Q: What does r²SCAN give for orthorhombic Ba₂Cu₅Al₅ [Amm2]?
A: The unit cell volume is 458.6 Å³ and the number of atoms in the cell is 24.